Computed values

Task: estimate the r²SCAN+rVV10 result for CsCeS2F (space group P2_1/m).
Answer: bulk modulus 28 GPa

Q: What does GGA-PBEsol give for VSiO2 (space group R-3m)?
A: The bulk modulus is 201 GPa.

Q: What does r²SCAN give for Sr2Mg3In (space group R-3m)?
A: The bulk modulus is 31 GPa.

Task: estimate the HSE result for ScCu2In3 (space group P6/mmm).
Answer: bulk modulus 75 GPa

Q: What does r²SCAN+rVV10 give for Sr2CaYTe4 (space group P2/m)?
A: The bulk modulus is 45 GPa.

Q: What does GGA-PBEsol give for YRh3Ga2 (space group P6/mmm)?
A: The bulk modulus is 166 GPa.

Task: estimate the r²SCAN+rVV10 result for C6H10O5 (space group C2).
Answer: bulk modulus 16 GPa

Q: What does rev-vdW-DF2 give for ordered In0.5Ga0.5Te (space group P3m1)?
A: The bulk modulus is 23 GPa.

Task: estimate the r²SCAN result for Mn3Pd4Ag (space group Pmmm).
Answer: bulk modulus 141 GPa

Q: What does r²SCAN+rVV10 give for NbTeI3 (space group P2/c)?
A: The bulk modulus is 16 GPa.

Q: What does r²SCAN give for YCuSi (space group P6_3/mmc)?
A: The bulk modulus is 101 GPa.

Task: estimate the vdW-DF2 result for half-Heusler HfCoSb.
Answer: bulk modulus 116 GPa